Computed values

| Formula | Symmetry | System | Functional | Remark | Result |
|---|---|---|---|---|---|
| orthorhombic V2O5 | Pnma, No. 62 | native vanadium interstitial | HSE06 | further charges may be stable | (+5/+4) charge transition level above the VBM 1.33 eV; (+5/+4) charge transition level below the CBM 2.23 eV; (+4/+3) charge transition level above the VBM 1.68 eV; (+4/+3) charge transition level below the CBM 1.88 eV; (+3/+1) charge transition level above the VBM 2.73 eV; (+3/+1) charge transition level below the CBM 0.83 eV |
| monoclinic Ca3SrN2Br2 | Pm, No. 6 | - | r²SCAN | - | energy above the ground-state hull 13 meV atom⁻¹; cohesion energy 4.13 eV per atom; calculated density 3.83 g/cm^3 |
| Fr5RbH6 | C2/m | - | HSE06 | - | computed energy gap 2.9 eV |
| Tl2Hg3Te4 | C2/c | - | MS2 | - | E_form -0.2 eV per atom |